NdSbO$_{4}$ [P2$_{1}$/c, monoclinic] was studied in r2SCAN, where its single-crystal elastic constant C44 equals 111 GPa, its single-crystal elastic constant C55 equals 57.5 GPa, its single-crystal elastic constant C66 equals 1.8 GPa, its single-crystal elastic constant C15 equals 5.6 GPa, its single-crystal elastic constant C25 equals 10.5 GPa and its single-crystal elastic constant C35 equals -5.3 GPa.
Ti5Ga2As [Amm2] was studied in r2SCAN, where its unscreened Drude plasma energy equals 2.00 eV, its minimum principal-axis bare plasma energy ħω_p,min equals 1.35 eV, its ħω of the lowest plasmon equals 17.92 eV, its negative of the ratio of the real to the imaginary part of the permittivity at 633 nm equals 0.04, its α$_{s}$ (opaque sample) equals 45 % and its visible light transmittance of a 10 nm film equals 25 %.